At the r²SCAN level, Hf$_2$Pd$_2$Zn$_3$ (C2/m, #12) shows a stiffness coefficient c$_{46}$ of -0.7 GPa.
According to r²SCAN, Ti$_2$Mn$_4$Al$_3$C$_3$ (C2/c, #15) has a stiffness coefficient c$_{11}$ of 268 GPa, a stiffness coefficient c$_{12}$ of 35.3 GPa, a stiffness coefficient c$_{13}$ of 75.7 GPa, a stiffness coefficient c$_{22}$ of 267 GPa, a stiffness coefficient c$_{23}$ of 74.8 GPa and a stiffness coefficient c$_{33}$ of 225 GPa.
According to r²SCAN, Ti$_2$NbC (C2/m, #12) has a stiffness coefficient c$_{46}$ of 0.3 GPa.
At the r²SCAN+rVV10 level, BaPdTe (P-6m2) shows a stiffness coefficient c$_{11}$ of 113 GPa, a stiffness coefficient c$_{12}$ of 59.7 GPa, a stiffness coefficient c$_{13}$ of 30.3 GPa, a stiffness coefficient c$_{33}$ of 75.5 GPa and a stiffness coefficient c$_{44}$ of 28.1 GPa.